{"formula": "Hf₂N₂Se", "sg": "P3̄m1", "xc": "DFT-HSE06", "theoretical band gap [eV]": 1.4}
{"formula": "lead telluride (PbTe₂)", "sg": "I4/mcm", "xc": "DFT-HSE06", "theoretical band gap [eV]": 0.0}
{"formula": "Cu₃TaTe₂Se₂", "sg": "Cmm2", "xc": "DFT-HSE06", "theoretical band gap [eV]": 1.8}
{"formula": "MgAl2O4 spinel", "sg": "Fd-3m", "xc": "DFT-HSE06", "theoretical band gap [eV]": 7.2}
{"formula": "Zn₂FeSbO₆", "sg": "P2₁/m", "xc": "r²SCAN+U", "theoretical band gap [eV]": 2.4}
{"formula": "beryllium palladium telluride (Be₅PdTe₆)", "sg": "P4₂/mmc", "xc": "DFT-HSE06", "theoretical band gap [eV]": 1.3}
{"formula": "RbCdMnBr5", "sg": "C2/c", "xc": "DFT-HSE06", "theoretical band gap [eV]": 3.8}
{"formula": "tantalum carbide (Ta₃C₂)", "sg": "P3̄m1", "xc": "DFT-r2SCAN", "theoretical band gap [eV]": 0.0}
{"formula": "zirconium zinc nitride (Zr₂ZnN)", "sg": "R3̄m", "xc": "DFT (LDA)", "theoretical band gap [eV]": 0.0}
{"formula": "Sr₂RuC₁₈H₁₈Br₂Cl₄", "sg": "P1̄", "xc": "DFT-HSE06", "theoretical band gap [eV]": 2.4}
{"formula": "MnCr4Te8", "sg": "R-3m", "xc": "DFT-HSE06", "theoretical band gap [eV]": 0.0}
{"formula": "rubidium yttrium indium chloride (RbYIn₂Cl₆)", "sg": "R3", "xc": "DFT-HSE06", "theoretical band gap [eV]": 4.2}
{"formula": "(112̄0) Ca₃SeC₃ surface", "sg": "P6̄m2", "case": "8.1 Å thick film", "xc": "sX-LDA", "theoretical band gap [eV]": 1.0}
{"formula": "SrPbWO6", "sg": "P312", "xc": "DFT-r2SCAN", "theoretical band gap [eV]": 1.9}
{"formula": "NdSb", "sg": "Fm-3m", "xc": "DFT-HSE06", "remark": "4f levels left out", "theoretical band gap [eV]": 0.0}
{"formula": "Y₂Os intermetallic", "sg": "I4/mmm", "xc": "r²SCAN+rVV10", "theoretical band gap [eV]": 0.0}